DFT results

| crystal | symmetry | case | method | result |
|---|---|---|---|---|
| ordered Sr0.5Ca0.5YSc2Si2S2 | P2_1/m, monoclinic | - | DFT-r2SCAN | shear modulus G 59 GPa; Young's modulus 144 GPa |
| Mo3O12Y2 | Pba2, orthorhombic | temp. 300 K | DFT-r2SCAN | 50% thermal conductivity accumulation frequency at 100 nm grain size 37 cm⁻¹ |
| Cs2LiCmCl6 | Fm-3m, cubic | - | r2SCAN+rVV10 | electron DOS mass mde 21 m_e; effective density of states for electrons at T = 300 K 2.5e+21 per cm³; energy separation to the next conduction band of the same spin 0.14 eV; separation between the spin-up and spin-down conduction band minima 1.01 eV; hole effective mass 2.7 m_e; effective hole mass for density of states calculations 8.4 m_e |
| CaFeSi3 | I4mm, tetragonal | - | DFT-r2SCAN | minimum Fe–Si interatomic distance 2.26 angstrom; minimum Ca–Si interatomic distance 2.95 angstrom |